With optB88-vdW, we obtain for Ti substituting for Y in ThSi2-type YSi2 (I41/amd) (1 in 10) a density of electronic states g(E) within roughly 0.4 eV on either side of the Fermi level of 0.432 states/eV per atom.
Calculations on Sc substituting for Y in YIr2GaSi (P4/nmm) (1 in 8) with PBEsol yield a density of electronic states g(E) within roughly 0.4 eV on either side of the Fermi level of 0.428 states/eV per atom.
Calculations on MgV2S4 (Fd-3m) with PBEsol yield a density of electronic states g(E) within roughly 0.4 eV on either side of the Fermi level of 0.763 states/eV per atom, a near-E_F spin polarization of 95.92 % and a largest local magnetic moment (spin contribution) of 1.833 μ_B.
With PBEsol, we obtain for orthorhombic iron aluminum zinc germanide (Fe₈Al₅ZnGe₂) (Amm2) (close pair) (remark: doubtful: it relaxed to a cell whose proportions differ from the given one's by over 8%) a density of electronic states g(E) within roughly 0.4 eV on either side of the Fermi level of 1.029 states/eV per atom, a near-E_F spin polarization of -47.50 %, a total spin magnetic moment of the cell of 9.16 μ_B, a largest local magnetic moment (spin contribution) of 1.119 μ_B and a pair binding energy (negative = bound) of -0.082 eV.